DFT results

[r2SCAN shifted to the HSE06 gap] Cd1 Cu2 S3 Se1 Si1 in #8: refractive index at long wavelengths = 2.55, electronic permittivity = 6.52, refractive index at 589 nm = 2.80, birefringence at long wavelengths = 0.051, birefringence at 589 nm = 0.079, onset of direct absorption at 1 per μm = 2.17 eV
[r2SCAN shifted to the HSE06 gap] Ba2 F1 Nb1 O9 P2 in #4: refractive index at long wavelengths = 1.72, electronic permittivity = 2.96, refractive index at 589 nm = 1.74, birefringence at long wavelengths = 0.041, birefringence at 589 nm = 0.042, Abbe number = 43
[r2SCAN+rVV10 shifted to the HSE06 gap] Be1 Cl5 Rb1 Sn1 in #15: refractive index at long wavelengths = 1.83, electronic permittivity = 3.35, refractive index at 589 nm = 1.89, birefringence at long wavelengths = 0.038, birefringence at 589 nm = 0.040, Abbe number = 19
[r2SCAN shifted to the HSE06 gap] Ca1 Hf4 O12 Sr3 in #6: refractive index at long wavelengths = 1.95, electronic permittivity = 3.82, refractive index at 589 nm = 1.99, birefringence at long wavelengths = 0.012, birefringence at 589 nm = 0.013, Abbe number = 45